Calculations on MoPt2Ge3 (Pmc2_1, No. 26) with r2SCAN meta-GGA yield a Mo 4d partial density of states at the Fermi level per eV per Mo atom of 0.51, a Pt 5d partial density of states at the Fermi level per eV per Pt atom of 0.14, a Ge 4s partial density of states at the Fermi level per eV per Ge atom of 0.030 and a Ge 4p partial density of states at the Fermi level per eV per Ge atom of 0.11.
Calculations on Zn2Ga6Al (R3, No. 146) with r2SCAN meta-GGA yield a Zn 3d partial density of states at the Fermi level per eV per Zn atom of 0.014, a Ga 4s partial density of states at the Fermi level per eV per Ga atom of 0.079, a Ga 4p partial density of states at the Fermi level per eV per Ga atom of 0.33 and an Al 3p partial density of states at the Fermi level per eV per Al atom of 0.26.
Calculations on TiNb4Al (P2_1/m, No. 11) with r2SCAN meta-GGA yield a Ti 3d partial density of states at the Fermi level per eV per Ti atom of 0.95, a Nb 4d partial density of states at the Fermi level per eV per Nb atom of 1.02 and an Al 3p partial density of states at the Fermi level per eV per Al atom of 0.40.
With r2SCAN meta-GGA, we obtain for SrPt2Cd4 (P42/mnm) a Sr 4d partial density of states at the Fermi level per eV per Sr atom of 0.33, a Pt 5d partial density of states at the Fermi level per eV per Pt atom of 0.17 and a Cd 4d partial density of states at the Fermi level per eV per Cd atom of 0.006.
With r2SCAN meta-GGA, we obtain for Er2FeGa8 (P4/mmm, No. 123) an Er 5d partial density of states at the Fermi level per eV per Er atom of 0.33, a Fe 3d partial density of states at the Fermi level per eV per Fe atom of 0.89, a Ga 4s partial density of states at the Fermi level per eV per Ga atom of 0.061 and a Ga 4p partial density of states at the Fermi level per eV per Ga atom of 0.17.
Calculations on Y5AsTe5 (C2/m, No. 12) with r2SCAN+rVV10 yield an Y 4d partial density of states at the Fermi level per eV per Y atom of 0.62, an As 4s partial density of states at the Fermi level per eV per As atom of 0.003, an As 4p partial density of states at the Fermi level per eV per As atom of 0.057, a Te 5s partial density of states at the Fermi level per eV per Te atom of 0.002 and a Te 5p partial density of states at the Fermi level per eV per Te atom of 0.064.
Calculations on Y7Au2Te2 (Imm2, No. 44) with r2SCAN meta-GGA yield an Y 4d partial density of states at the Fermi level per eV per Y atom of 0.86, an Au 5d partial density of states at the Fermi level per eV per Au atom of 0.076, a Te 5s partial density of states at the Fermi level per eV per Te atom of 0.010 and a Te 5p partial density of states at the Fermi level per eV per Te atom of 0.045.
With r2SCAN meta-GGA, we obtain for BaRhIn4 (Cmcm, No. 63) a Ba 5d partial density of states at the Fermi level per eV per Ba atom of 0.52, a Rh 4d partial density of states at the Fermi level per eV per Rh atom of 0.46, an In 5s partial density of states at the Fermi level per eV per In atom of 0.047 and an In 5p partial density of states at the Fermi level per eV per In atom of 0.37.
Calculations on MnPt5Si (P4/mmm, No. 123) with r2SCAN meta-GGA yield a Mn 3d partial density of states at the Fermi level per eV per Mn atom of 0.25, a Pt 5d partial density of states at the Fermi level per eV per Pt atom of 0.55 and a Si 3p partial density of states at the Fermi level per eV per Si atom of 0.23.
With r2SCAN meta-GGA, we obtain for Y3Sc5S8 (R-3m, No. 166) an Y 4d partial density of states at the Fermi level per eV per Y atom of 0.67, a Sc 3d partial density of states at the Fermi level per eV per Sc atom of 1.03 and a S 3p partial density of states at the Fermi level per eV per S atom of 0.073.
With r2SCAN meta-GGA, we obtain for Ta6RhPt (Pm-3, No. 200) a Ta 5d partial density of states at the Fermi level per eV per Ta atom of 0.72, a Rh 4d partial density of states at the Fermi level per eV per Rh atom of 0.51 and a Pt 5d partial density of states at the Fermi level per eV per Pt atom of 0.46.
Calculations on Ca2Rh4Sn3Sb (P-4m2) with r2SCAN meta-GGA yield a Ca 3d partial density of states at the Fermi level per eV per Ca atom of 0.34, a Rh 4d partial density of states at the Fermi level per eV per Rh atom of 0.44, a Sn 5s partial density of states at the Fermi level per eV per Sn atom of 0.052, a Sn 5p partial density of states at the Fermi level per eV per Sn atom of 0.39, a Sb 5s partial density of states at the Fermi level per eV per Sb atom of 0.031 and a Sb 5p partial density of states at the Fermi level per eV per Sb atom of 0.46.